Simulation summary

crystal & space group & system & method & remark & result \\
\hline
Rh₂ZnB₂ & I4/mmm, No. 139 & - & r²SCAN & - & L* 72; a* -1; b* value -1; C* 1 \\
Ag6AuS4 & Cm & - & r²SCAN & - & heat of formation -0.07 eV/atom \\
Ta₂Ru₃In & P4/mmm, No. 123 & - & r²SCAN & - & mass per unit volume 13.5 g cm⁻³ \\
TaAlSi & Fdd2, No. 43 & - & r²SCAN & - & interband ε2 at 3 eV 14; interband ε2 at 5 eV 20 \\
SrTa₂N₄ & Cmcm, No. 63 & hole carriers & r2SCAN + SOC & The undoped crystal's own electrons and holes change the coefficient by 10 μV/K or more up to 10¹⁸ per cm³ at 600 K and up to 10¹⁹ at 900 K, and the second set's often at heavier doping and lower temperature too. Those values, of which some even have their sign reversed, hang on the gap, and on giving electrons and holes the same relaxation time. r2SCAN usually makes a gap too narrow. HSE06 gives these bands a gap of 1.15 eV & 600 K Seebeck coefficient when doped to 1e+18 carriers per cubic centimeter 543 uV/K; 600 K Seebeck coefficient when doped to 1e+19 carriers per cubic centimeter 534 uV/K; 600 K Seebeck coefficient when doped to 1e+20 carriers per cubic centimeter 341 uV/K; 600 K Seebeck coefficient when doped to 1e+21 carriers per cubic centimeter 161 uV/K \\
C₁₉H₁₅BrO₃ & P1̄, No. 2 & - & r2SCAN+rVV10 & - & ΔE_hull 236 meV/atom; atomization energy per atom 5.16 eV/atom; mass per unit volume 1.65 g cm⁻³ \\
MgHf₂Ga₉ & P4/mmm, No. 123 & - & r²SCAN & - & average QTAIM charge of Mg 1.61 e; average QTAIM charge of Hf 1.32 e; average QTAIM charge of Ga -0.47 e \\
AgCu₂NbSe₄ & P4̄2m, No. 111 & at 300 K & r2SCAN+rVV10 & - & phonon thermal conductivity in the a direction inside one 100 nm grain 2.2 W m-1 K-1; lattice thermal conductivity along the b axis within a single 100 nm grain 2.2 W m-1 K-1; intragranular κ_lat along the c axis (grain size 100 nm) 1.6 W m-1 K-1 \\
Ca₂BiO₂(AsO₄) & Cmc2₁, No. 36 & interstitial O (Oᵢ) & r2SCAN with HSE06 band edges & further charges may be stable & N_unpaired (q = +1) 1; N_unpaired (q = 0) 0.00; N_unpaired (q = -2) 0.00 \\
MgCr₅S₈ & I4̄m2, No. 119 & - & r2SCAN+U and HSE06 & - & static dielectric constant ε0 10.7 \\
SrCu2S2 & Pnma & - & HSE06 & - & calculated minimum direct band gap 1.98 eV; calculated band gap with SOC 1.98 eV \\
Ni3Sn-type La₃Al(0001) slab & P6₃/mmc, No. 194 & 5.4 Å film & LDA & doubtful: it includes the strain energy of another functional's geometry & surface energy 0.93 J m⁻² \\
Li₂ThSnCl₈ & P1̄, No. 2 & 119Sn Mössbauer parameters & r2SCAN+rVV10 & - & tin isomer shift referenced to SnO₂ or CaSnO₃ 4.35 mm/s; quadrupole splitting ΔEQ of Sn 0.84 mm/s; Vzz at the Sn nucleus -9.37 ×10²¹ V/m²; tin electric field gradient (EFG) asymmetry parameter 0.74 \\
hexagonal NdGa₂(101̄2) on a hexagonal AcBr₃(101̄1) substrate & - & - & r2SCAN+rVV10 & - & shortest nearest-neighbour distance across the interface 2.93 Å; interface dipole Δ -1.09 eV \\
In₀.₉₃₃B₀.₀₆₇N & P6₃mc, No. 186 & random substitutional alloy & r²SCAN & - & volume per atom 14.9 Å^3/atom \\
Rb₄Re₂O₉ & P2₁, No. 4 & - & r2SCAN0 & - & calculated minimum direct band gap 4.58 eV; mass per unit volume 4.81 g cm⁻³; energy relative to competing phases 44 meV/atom \\